DFT results

compound, symmetry, theory, result
Bi2Sb2Se3Te3, Cm, PET-OMat-S+D3(BJ) (machine-learned potential), volume of the unit cell 600.9 Å³; number of formula units Z 2
cubic MgRuNiAl, "F4̄3m, cubic", LDA, volume of the unit cell 204.7 Å³; number of atoms in the cell 16
Ba4PBr5, Immm, PBEsol, volume of the unit cell 770.8 Å³; number of atoms in the cell 20
hexagonal titanium carbide, "P6₃mc, hexagonal", PBE, volume of the unit cell 95.38 Å³; number of atoms in the cell 8
La2Ni3Ge, P-6m2, r²SCAN, volume of the unit cell (6 atoms) 120.7 Å³
Cu3Au-type PtCu₃, -, r²SCAN, volume of the unit cell 49.98 Å³; number of formula units Z 1
Ti6RuAlC4, P-6m2, PBEsol, volume of the unit cell (Z = 1) 143.7 Å³
ZnCd2STe2, I-4m2, LDA, volume of the unit cell 330.0 Å³; number of formula units Z 2